{"compound": "Ca6ScPt3", "space_group": "P63mc", "method": "GGA-PBE", "volume of the conventional unit cell [Å³]": 562.8, "number of formula units Z": 2}